DFT results

monoclinic Mg$_{2}$V$_{3}$O$_{8}$ (C2/m); r2SCAN+U; electron effective mass along a direction 4° from [001] 2.0 mₑ; electron effective mass m* along a direction tilted 4° from the reciprocal axis a* 8.8 mₑ; effective electron mass in the b direction 12 mₑ
PbTe5O11 (C2/c); r2SCAN meta-GGA; effective electron mass in the b direction 2.2 mₑ; electron effective mass along a direction 5° from [001] 3.2 mₑ; electron effective mass m* along a direction tilted 5° from the reciprocal axis a* 5.0 mₑ
triclinic C$_{13}$H$_{9}$NO$_{4}$ (P$\bar{1}$); r2SCAN+rVV10; electron effective mass at 26° from [101] 17 mₑ; electron effective mass at 11° from [11$\bar{1}$] 26 mₑ
C₆H₁₃CdNO₉ (#4); r2SCAN+rVV10; electron effective mass m* along a direction tilted 8° from the reciprocal axis a* 0.85 mₑ; effective electron mass in the b direction 0.87 mₑ; electron effective mass along a direction 8° from [001] 1.9 mₑ
weberite-type Na$_{2}$NiInF$_{7}$ (Pnma); r2SCAN+U; electron effective mass along the a axis 0.59 mₑ; effective electron mass in the b direction 0.60 mₑ; electron mass parallel to the c-axis 0.61 mₑ
orthorhombic Rb$_{2}$PtBr$_{3}$Cl (Amm2); r2SCAN+rVV10; effective electron mass in the b direction 0.50 mₑ; electron mass parallel to the c-axis 0.61 mₑ; electron effective mass along the a axis 6.3 mₑ
monoclinic Cs$_{2}$NdSmSe$_{4}$ (P2/m); r2SCAN+rVV10; effective mass of electrons at an angle of 3° to the normal of the ab plane 0.61 mₑ; electron mass transverse to that direction 0.45 mₑ
tetragonal Sr$_{3}$Cu$_{2}$Fe$_{2}$O$_{5}$S$_{2}$ (I4/mmm); r2SCAN meta-GGA; in-plane (ab) electron effective mass 14 mₑ